Task: estimate the DFT-PBEsol result for O6PbSc2Sn [P4/mmm].
Answer: conventional cell volume (Z = 1) 140.3 Å³ and volume per atom 14.03 Å³

Q: What does DFT-r2SCAN give for CsNa5S3 [Amm2]?
A: The cell volume (Z = 2) is 436.3 Å³ and the volume per atom is 24.24 Å³.

Task: estimate the DFT-r2SCAN result for CGSe (CuGaSe2) [P4/mmm].
Answer: unit cell volume (Z = 1) 73.25 Å³

Task: estimate the DFT-r2SCAN result for Al5Cu3Sc2 [Cmc21].
Answer: volume of the unit cell (40 atoms) 631.6 Å³

Task: estimate the DFT-r2SCAN result for Ag3Si2Zn3 [Pmm2].
Answer: volume of the conventional unit cell (Z = 1) 126.4 Å³ and volume per atom 15.80 Å³

Q: What does DFT-PBEsol give for As3O14PSi2 [P1]?
A: The unit cell volume (Z = 1) is 208.4 Å³ and the volume per atom is 10.42 Å³.

Q: What does DFT-r2SCAN give for Na2Mn2OSe2 [I4/mmm]?
A: The unit cell volume (Z = 2) is 257.5 Å³ and the volume per atom is 18.39 Å³.

Q: What does r2SCAN+rVV10 give for H5La2 [R-3m]?
A: The conventional cell volume (hexagonal axes) is 263.8 Å³, the number of formula units Z is 3 and the volume per atom is 12.56 Å³.

Q: What does r2SCAN+rVV10 give for AlBiCu2Se4 [I-42m]?
A: The cell volume V (Z = 2) is 386.1 Å³ and the volume per atom is 24.13 Å³.

Q: What does DFT-PBEsol give for CoPd [Pmmn]?
A: The volume of the unit cell is 50.74 Å³ and the number of formula units Z is 2.

Task: estimate the DFT-PBEsol result for CsS2Sc [R3m].
Answer: cell volume V (hexagonal axes) 299.1 Å³ and number of formula units Z 3

Task: estimate the r2SCAN+rVV10 result for NiTeZr [I4/mmm].
Answer: volume of the unit cell 259.2 Å³ and number of atoms in the cell 12

Task: estimate the DFT-PBEsol result for Ba2NaSr [Cmmm] (remark: doubtful: it relaxed to a cell whose proportions differ from the given one's by over 8%).
Answer: unit cell volume (8 atoms) 423.4 Å³

Q: What does DFT-r2SCAN give for YZr2N3 [I4/mmm]?
A: The unit cell volume is 153.6 Å³ and the number of formula units Z is 2.

Q: What does r2SCAN+rVV10 give for K2OsCl4F2 [I4/mmm]?
A: The unit-cell volume is 404.3 Å³, the number of formula units Z is 2 and the volume per atom is 22.46 Å³.

Task: estimate the DFT-PBEsol result for CoSi2VZr [I-4m2].
Answer: conventional cell volume 143.4 Å³, number of atoms in the cell 10 and volume per atom 14.34 Å³

Q: What does MACE-MPA-0 (machine-learned potential) give for GaLaOSe2 [P4/nmm]?
A: The unit cell volume is 213.4 Å³, the number of atoms in the cell is 10 and the volume per atom is 21.34 Å³.

Q: What does PET-MAD-S 1.6 (machine-learned potential) give for B4ThW [Cmmm]?
A: The volume of the unit cell (24 atoms) is 268.0 Å³.

Q: What does DFT-PBEsol give for LaLuO6Sc2 [Pm]?
A: The cell volume V (Z = 1) is 127.3 Å³.

Task: estimate the DFT-PBEsol result for La4PdPtN4 [Cmmm].
Answer: unit cell volume (20 atoms) 346.1 Å³ and volume per atom 17.30 Å³

Task: estimate the rev-vdW-DF2 result for Ba2O3Pd [Immm].
Answer: cell volume (Z = 2) 208.8 Å³

Q: What does DFT-r2SCAN give for GaSi2Zr [P-1]?
A: The volume of the unit cell is 1379 Å³ and the number of formula units Z is 20.

Q: What does PET-OMat-S (machine-learned potential) give for FeGeMn [P63/mmc]?
A: The unit cell volume (Z = 2) is 73.96 Å³.

Q: What does DFT-r2SCAN give for Hg2P3Br [Pbcn]?
A: The unit-cell volume (Z = 4) is 575.3 Å³.